Calculated properties

wurtzite gallium monophosphide (P6₃mc) by r²SCAN50 (remark: doubtful: it includes the strain energy of another functional's geometry) → energy relative to the zinc blende structure 21.16 meV/atom